SrTa2S4 (Imm2), temperature: 300
functional: PBEsol
lattice thermal conductivity in its best direction at 300 K by the Boltzmann equation in PBEsol: 11.46 W/(m K)
lattice thermal conductivity in PBEsol at 300 K in the worst direction: 3.59 W/(m K)
ratio of the lattice thermal conductivity in PBEsol at 300 K in the best direction to that in the worst: 3.2
mean lattice thermal conductivity with one isotope of each element at 300 K by the Boltzmann equation in PBEsol: 8.30 W/(m K)
mean width of the phonons, as a share of their frequency, at 300 K by the Boltzmann equation in PBEsol: 0.6 %
free path beyond which half of the heat is carried at 300 K by the Boltzmann equation in PBEsol: 41.5 nm